DFT results

A P–Si defect pair (P_{Si}–Si_{N}) in β-N₄Si₃ was studied in HSE06 (remark: P_Si–Si_N(+2) can rearrange into a lower defect; the host may rearrange around P_Si–Si_N(+2); P_Si–Si_N can rearrange into a lower defect), where its pairing energy (energy cost of separating the pair) for p-type limit, EF = Ev equals 0.16 eV. Within HSE06, a C–Sn defect pair (C_{N}–Sn_{Ga}) in GaN is found to have a pairing energy (energy cost of separating the pair) for EF = Ev + Eg/2 of 0.86 eV, a pairing energy (energy cost of separating the pair) for n-type limit, EF = Ec of 0.86 eV and a pairing energy (energy cost of separating the pair) for neutral pair from neutral constituents of 3.27 eV. A Si–vacancy defect pair (Si_{Ga}–v_{As}) in AsGa was studied in HSE06 (remark: Si_Ga–v_As can rearrange into a lower defect; v_As can rearrange into a lower defect), where its pairing energy (energy cost of separating the pair) for (Si_{Ga}-v_{As})²⁺ formed from Si_{Ga}⁺ + v_{As}⁺ equals -0.11 eV and its pairing energy (energy cost of separating the pair) for (Si_{Ga}-v_{As})⁰ formed from Si_{Ga}⁺ + v_{As}⁻ equals 0.39 eV. Within HSE06, F on O's site next to N on O's site in rutile GeO2 (space group P42/mnm) is found to have a pairing energy (energy cost of separating the pair) for (F_{O}-N_{O})⁺ formed from F_{O}⁺ + N_{O}⁰ of 0.17 eV and a pairing energy (energy cost of separating the pair) for (F_{O}-N_{O})⁰ formed from F_{O}⁺ + N_{O}⁻ of 0.72 eV. Within HSE06, a vacancy–vacancy defect pair (v_{Al}–v_{O}) in rhombohedral perovskite AlLaO₃ (remark: the host may rearrange around v_Al–v_O(+1); the host may rearrange around v_Al(-1); a level of v_Al–v_O may be missing) is found to have a pairing energy (energy cost of separating the pair) for (v_{Al}-v_{O})⁺ formed from v_{Al}⁻ + v_{O}²⁺ of 1.86 eV. Within r2SCAN, Mg on Al's site next to O on N's site in wurtzite AlN (space group P63mc) is found to have a pairing energy (energy cost of separating the pair) for (Mg_{Al}-O_{N})⁺ formed from Mg_{Al}⁰ + O_{N}⁺ of 0.64 eV and a pairing energy (energy cost of separating the pair) for (Mg_{Al}-O_{N})⁰ formed from Mg_{Al}⁻ + O_{N}⁺ of 1.14 eV. Si on Zr's site next to Ti on Zr's site in monoclinic ZrO2 (space group P21/c) was studied in HSE06 (remark: some electrons of Si_Zr–Ti_Zr(-2) may be the host's own), where its pairing energy (energy cost of separating the pair) for (Si_{Zr}-Ti_{Zr})²⁻ formed from Si_{Zr}⁻ + Ti_{Zr}⁻ equals 0.17 eV. A Si–Si defect pair (Si_{Zn}–Si_{Zn}) in OZn was studied in HSE06 (remark: Si_Zn–Si_Zn(+4) may not be converged), where its pairing energy (energy cost of separating the pair) for p-type limit, EF = Ev equals -2.23 eV, its pairing energy (energy cost of separating the pair) for EF = Ev + Eg/2 equals -2.23 eV, its pairing energy (energy cost of separating the pair) for n-type limit, EF = Ec equals -2.23 eV and its pairing energy (energy cost of separating the pair) for neutral pair from neutral constituents equals -2.23 eV. Within HSE06, Ca on Ga's site next to Hf on Ga's site in β-Ga2O3 (space group C2/m) is found to have a pairing energy (energy cost of separating the pair) for (Ca_{Ga}-Hf_{Ga})⁺ formed from Ca_{Ga}⁰ + Hf_{Ga}⁺ of 0.27 eV and a pairing energy (energy cost of separating the pair) for (Ca_{Ga}-Hf_{Ga})⁰ formed from Ca_{Ga}⁻ + Hf_{Ga}⁺ of 0.55 eV. A La–Mg defect pair (La_{Hf}–Mg_{Hf}) in orthorhombic HfO₂ (space group Pca2₁, orthorhombic) was studied in r2SCAN (remark: the host may rearrange around Mg_Hf(0)), where its pairing energy (energy cost of separating the pair) for (La_{Hf}-Mg_{Hf})⁻ formed from La_{Hf}⁻ + Mg_{Hf}⁰ equals 1.09 eV. Cl on S's site next to Se on S's site in 2H-MoS2 (space group P63/mmc) was studied in r2SCAN (remark: Cl_S–Se_S(0) has its parts in two layers), where its pairing energy (energy cost of separating the pair) for (Cl_{S}-Se_{S})⁰ formed from Cl_{S}⁰ + Se_{S}⁰ equals -0.02 eV. Within HSE06, a Si–Sn defect pair (Si_{Ga}–Sn_{Ga}) in monoclinic GaInO₄Zn (space group P2/m, monoclinic) (compositionally ordered alloy) is found to have a pairing energy (energy cost of separating the pair) for p-type limit, EF = Ev of -0.32 eV, a pairing energy (energy cost of separating the pair) for EF = Ev + Eg/2 of -0.32 eV, a pairing energy (energy cost of separating the pair) for n-type limit, EF = Ec of -0.32 eV and a pairing energy (energy cost of separating the pair) for neutral pair from neutral constituents of -0.32 eV. Within HSE06, an Al–vacancy defect pair (Al_{Si}–v_{Si}) in 4H-CSi (remark: Al_Si–v_Si can rearrange into a lower defect; v_Si can rearrange into a lower defect) is found to have a pairing energy (energy cost of separating the pair) for (Al_{Si}-v_{Si})²⁻ formed from Al_{Si}⁻ + v_{Si}⁻ of -0.54 eV and a pairing energy (energy cost of separating the pair) for (Al_{Si}-v_{Si})³⁻ formed from Al_{Si}⁻ + v_{Si}²⁻ of -0.82 eV. A La–Sc defect pair (La_{Zr}–Sc_{Hf}) in ordered Hf₀.₅Zr₀.₅O₂ (space group Pc, monoclinic) (compositionally ordered alloy) was studied in PBE0, where its pairing energy (energy cost of separating the pair) for (La_{Zr}-Sc_{Hf})⁰ formed from La_{Zr}⁰ + Sc_{Hf}⁰ equals 1.00 eV and its pairing energy (energy cost of separating the pair) for (La_{Zr}-Sc_{Hf})²⁻ formed from La_{Zr}⁻ + Sc_{Hf}⁻ equals -0.10 eV. A F–O defect pair (F_{O}–Oᵢ) in α-Al₂O₃ (space group R-3c, rhombohedral) was studied in HSE06 (remark: F_O–O_i(0) has rearranged away from the named sites), where its pairing energy (energy cost of separating the pair) for neutral pair from neutral constituents equals 5.22 eV. C on Si's site next to interstitial Na in diamond cubic Si (space group Fd-3m) was studied in HSE06 (remark: the host may rearrange around C_Si–Na_i(0)), where its pairing energy (energy cost of separating the pair) for neutral pair from neutral constituents equals -0.32 eV. A S–S defect pair (S_{As}–S_{As}) in CuAu-I ordered In₀.₅Ga₀.₅As (compositionally ordered alloy) was studied in r2SCAN, where its pairing energy (energy cost of separating the pair) for (S_{As}-S_{As})²⁺ formed from S_{As}⁺ + S_{As}⁺ equals -0.24 eV. Within HSE06, a N–O defect pair (N_{S}–O_{S}) in 2H-S₂W (remark: N_S–O_S(0) has its parts in two layers) is found to have a pairing energy (energy cost of separating the pair) for p-type limit, EF = Ev of 0.00 eV and a pairing energy (energy cost of separating the pair) for neutral pair from neutral constituents of 0.00 eV. Within HSE06, Mg on Si's site next to N on O's site in alpha-quartz SiO2 (space group P3221) (remark: Mg_Si–N_O can rearrange into a lower defect; the host may rearrange around Mg_Si(0)) is found to have a pairing energy (energy cost of separating the pair) for (Mg_{Si}-N_{O})⁺ formed from Mg_{Si}⁰ + N_{O}⁺ of 3.86 eV and a pairing energy (energy cost of separating the pair) for (Mg_{Si}-N_{O})⁰ formed from Mg_{Si}⁰ + N_{O}⁰ of 2.82 eV. A B–vacancy defect pair (B_{N}–v_{N}) in h-BN was studied in HSE06 (remark: B_N–v_N(-2) has rearranged away from the named sites), where its pairing energy (energy cost of separating the pair) for (B_{N}-v_{N})²⁻ formed from B_{N}⁻ + v_{N}⁻ equals 0.97 eV. Within HSE06, an As–Sn defect pair (As_{Si}–Sn_{Ge}) in zinc-blende Si₀.₅Ge₀.₅ (compositionally ordered alloy) (remark: As_Si–Sn_Ge(+1) can rearrange into a lower defect; Sn_Ge(0) can rearrange into a lower defect) is found to have a pairing energy (energy cost of separating the pair) for (As_{Si}-Sn_{Ge})⁺ formed from As_{Si}⁺ + Sn_{Ge}⁰ of 0.13 eV. A vacancy–vacancy defect pair (v_{Al}–v_{As}) in AlAs was studied in HSE06 (remark: v_Al(+1) can rearrange into a lower defect; v_Al can rearrange into a lower defect), where its pairing energy (energy cost of separating the pair) for p-type limit, EF = Ev equals 1.71 eV. Within PBE0, a Ge–Y defect pair (Ge_{La}–Y_{La}) in hexagonal La₂O₃ is found to have a pairing energy (energy cost of separating the pair) for (Ge_{La}-Y_{La})⁺ formed from Ge_{La}⁺ + Y_{La}⁰ of 0.18 eV. A vacancy of N next to a vacancy of Si in Si2N2O (space group Cmc21) was studied in r2SCAN (remark: v_N–v_Si(-3) can rearrange into a lower defect; v_N–v_Si(-3) may not be converged; v_N–v_Si can rearrange into a lower defect; v_N can rearrange into a lower defect; the host may rearrange around v_Si(-2); v_Si can rearrange into a lower defect), where its pairing energy (energy cost of separating the pair) for (v_{N}-v_{Si})³⁻ formed from v_{N}⁻ + v_{Si}²⁻ equals 5.26 eV.